crystal & space group & functional & result \\
\hline
KTlZn2Bi2 & P-3m1 & r2SCAN-L & volume of the unit cell (6 atoms) 195.7 Å³ \\
CuGaSiSe4 & C2 & DFT-r2SCAN & volume of the unit cell 325.9 Å³; number of formula units Z 2 \\
Pb$_{2}$ZrBa$_{3}$O$_{9}$ & P4/mmm & DFT-PBE & volume of the unit cell (Z = 1) 238.9 Å³ \\
C15 Rh$_{2}$Sr & - & PET-OMAD-S (machine-learned potential) & volume of the unit cell (Z = 8) 441.3 Å³ \\
RhTa$_{3}$ & Pm$\bar{3}$n & MS2 & volume of the unit cell (8 atoms) 133.5 Å³ \\
Y$_{8}$As$_{4}$Se$_{3}$ & C2/m & r2SCAN+rVV10 & volume of the unit cell 756.6 Å³; number of atoms in the cell 30 \\
Mo$_{2}$TaNb$_{2}$ & I4/mmm & LAK & volume of the unit cell (Z = 2) 177.8 Å³; volume per atom 17.78 Å³ \\
V$_{5}$Sc & Cmmm & HSE03+SOC & volume of the unit cell 176.6 Å³; number of formula units Z 2 \\
CdMg$_{3}$O$_{4}$ & Pmmm & MACE-MPA-0 (machine-learned potential) & volume of the unit cell 86.23 Å³; number of formula units Z 1; volume per atom 10.78 Å³ \\
ZrSn3Se8 & P-3m1 & PBE+D3(BJ) & volume of the unit cell (12 atoms) 302.7 Å³ \\
HfOS & P213 & DFT-r2SCAN & volume of the unit cell 183.4 Å³; number of atoms in the cell 12 \\
SnZrI6 & R-3 & AM05 & volume of the unit cell (hexagonal axes) 980.7 Å³; number of atoms in the cell 24 \\
MoHf$_{3}$N$_{3}$ & R3m & DFT-r2SCAN & volume of the unit cell (hexagonal axes) 267.2 Å³; number of formula units Z 3 \\
La3CoN5 & I4/mcm & DFT-r2SCAN & volume of the unit cell 526.0 Å³; number of formula units Z 4 \\
Zn$_{2}$Rh$_{6}$CaSr$_{3}$ & R3m & PET-OMat-S (machine-learned potential) & volume of the unit cell (hexagonal axes) 695.8 Å³; number of formula units Z 3; volume per atom 19.33 Å³ \\
AlCo$_{3}$Ni$_{2}$Na$_{2}$O$_{12}$ & C2/m & DFT-r2SCAN & volume of the unit cell (Z = 2) 452.0 Å³ \\
Y$_{2}$BC & C2/m & vdW-DF3-opt2 & volume of the unit cell (16 atoms) 294.9 Å³ \\
SnO$_{2}$ & P2$_{1}$/c & DFT-PBEsol & volume of the unit cell (Z = 8) 285.3 Å³ \\
IrRhCoAl3 & P4mm & DFT-r2SCAN & volume of the unit cell 76.17 Å³; number of atoms in the cell 6 \\
TiVCrC & P4/nmm & DFT-r2SCAN & volume of the unit cell 94.72 Å³; number of atoms in the cell 8; volume per atom 11.84 Å³ \\
TiZrN & Cmmm & HISS & volume of the unit cell (12 atoms) 166.6 Å³ \\
In$_{4}$AgSc$_{5}$ & P4/mmm & DFT-r2SCAN & volume of the unit cell (Z = 1) 218.9 Å³ \\
Co2B & P63/mmc & MACE-MPA-0 (machine-learned potential) & volume of the unit cell 54.39 Å³; number of atoms in the cell 6 \\
Co$_{2}$RuTa & P4/mmm & RPBE & volume of the unit cell (4 atoms) 52.83 Å³; volume per atom 13.21 Å³ \\
HfBaCl$_{6}$ & P4$_{2}$/m & r2SCAN+rVV10 & volume of the unit cell 493.4 Å³; number of formula units Z 2 \\
Hf$_{4}$B$_{3}$C$_{2}$ & Cmcm & r2SCAN+rVV10 & volume of the unit cell (Z = 4) 421.9 Å³ \\
ordered ZnSe$_{0.75}$S$_{0.25}$ & Pm$\bar{3}$m & DFT-PBE & volume of the unit cell 149.6 Å³; number of atoms in the cell 8 \\
Be10Al2C5N2 & P-3m1 & DFT-r2SCAN & volume of the unit cell (19 atoms) 143.3 Å³ \\
Ga3AlP3As & R3m & PET-OMat-S+D3(BJ) (machine-learned potential) & volume of the unit cell (hexagonal axes) 500.0 Å³; number of atoms in the cell 24; volume per atom 20.83 Å³ \\
PtPd$_{7}$W & Imm2 & DFT-r2SCAN & volume of the unit cell (18 atoms) 269.3 Å³; volume per atom 14.96 Å³ \\
Bi3SbSe6 & R3m & optB88-vdW & volume of the unit cell (hexagonal axes, Z = 3) 891.8 Å³; volume per atom 29.73 Å³ \\
Ba$_{2}$SbVO$_{6}$ & Amm2 & DFT-PBE & volume of the unit cell 489.4 Å³; number of formula units Z 2; volume per atom 24.47 Å³ \\